DFT results

crystal & symmetry & system & functional & remark & result \\
\hline
ZnPd$_{3}$B & Cc & - & DFT-r2SCAN & - & rigidity modulus 37.2 GPa; Young's modulus of elasticity 103 GPa; ν 0.39; density 9.73 g cm⁻³; bulk modulus (K) 140 GPa; A^U 2.9 \\
(010) Al$_{5}$Co$_{2}$Rh$_{2}$Ru surface & Cm & 4.1 Å film & r²SCAN+rVV10 & - & density of states N(E) averaged over approximately E$_{F}$ ± 0.2 eV 0.473 states/eV per atom; spin polarization near the Fermi level 5.12 %; largest on-site spin moment 1.675 μB \\
Li4SeO5 & C2/c & Fe on Li's site, site 8f at 0.2 0.34 0.15, in the growth that favours it most & r²SCAN with HSE06 band edges & further charges may be stable & E$_{f}$(q = +1, E$_{F}$ = E$_{VBM}$) 0.42 eV; E$_{f}$(q = 0, E$_{F}$ = E$_{VBM}$) 3.90 eV; E$_{f}$(q = -1, E$_{F}$ = E$_{VBM}$) 6.96 eV \\
AuAg$_{2}$SiSe$_{4}$ & I$\bar{4}$2m & - & r²SCAN+rVV10 & metallic, and in good metals electrons carry most of the heat & bulk modulus divided by modulus of rigidity 5.14; longitudinal sound velocity 3.48 km s⁻¹; transverse sound velocity 1.37 km s⁻¹; mean sound velocity v$_{m}$ 1.55 km s⁻¹; Debye temperature θ$_{D}$ 159 K; minimum lattice thermal conductivity κ$_{min}$ 0.41 W/(m K) \\
LiTaO3 & Pnma & electrons & r²SCAN+SOC & - & thermoelectric power (TEP) at room temperature with doping of 1e+18 per cubic centimetre -509 μV/K; thermoelectric power (TEP) at room temperature with doping of 1e+19 per cubic centimetre -313 μV/K; thermoelectric power (TEP) at room temperature with doping of 1e+20 per cubic centimetre -136 μV/K; thermoelectric power (TEP) at room temperature with doping of 1e+21 per cubic centimetre -37 μV/K \\
α-ZrI2 & P21/m & I vacancy, site 2e at 0.1 0.25 0.11 & r²SCAN+rVV10 with HSE06 band edges & - & no. of unpaired electrons for defect charge 0 1 \\
Zn$_{4}$Hg$_{2}$S$_{3}$Se$_{3}$ & P3m1 & - & SOGGA & - & calculated E$_{g}$^dir 0.508 eV \\
V$_{3}$S(100) (I$\bar{4}$2m) deposited on AlSb(110) (F$\bar{4}$3m) & - & - & r²SCAN+rVV10 & this method failed a lab check: work of separation & work of separation 1.82 J m⁻² \\
(401) NdTl$_{5}$S$_{4}$ surface & C2/m & - & DFT-r2SCAN & - & surface energy γ 0.19 J m⁻² \\
C6H4Cl8N2P4 & P21/c & - & r²SCAN+rVV10 & - & m$_{h}$* along b 0.67 m_e; hole effective mass perpendicular to the ab plane 2.4 m_e; a-axis hole effective mass 9.2 m_e \\
AuCuS$_{4}$ & P2/c & - & r²SCAN+SOC & The undoped crystal's own electrons and holes change the coefficient by 10 μV/K or more up to 10¹⁸ per cm³ at 300 K, up to 10¹⁹ at 600 K and up to 10²⁰ at 900 K, and the second set's often at heavier doping and lower temperature too. Those values, of which some even have their sign reversed, hang on the gap, and on giving electrons and holes the same relaxation time. r2SCAN usually makes a gap too narrow. HSE06 gives these bands a gap of 0.71 eV & intrinsic electrical conductivity divided by the relaxation time at room temperature 0.043 ×10¹⁸ per Ω m s; intrinsic electrical conductivity divided by the relaxation time at 600 K 0.96 ×10¹⁸ per Ω m s; intrinsic electrical conductivity divided by the relaxation time at 900 K 3.7 ×10¹⁸ per Ω m s \\
Au$_{3}$Pd$_{2}$La & Imm2 & - & DFT-r2SCAN & - & interband ε$_{2}$ at 3 eV 12; interband ε$_{2}$ at 5 eV 8.8 \\